Computed values

HSE06 run on LiTbSe2 in R-3m, No. 166, substitutional nitrogen impurity at the selenium site (remark: further charges may be stable; 4f levels left out) finished: transition level above valence band (0/-1) = 0.10 eV, transition level below conduction band (0/-1) = 2.21 eV
r2SCAN+U run on CuSc2(P2O7)2 in P21/c, No. 14 finished: mean Bader charge (Cu) = 1.29 e, mean Bader charge (Sc) = 2.23 e, mean Bader charge (P) = 3.90 e, mean Bader charge (O) = -1.53 e